Simulation summary

r²SCAN gives Ta24W7Fe intermetallic (Fm-3m) a J_s of 0.00 T and a magnitude of the spin polarisation P at the Fermi energy of 0.00 %.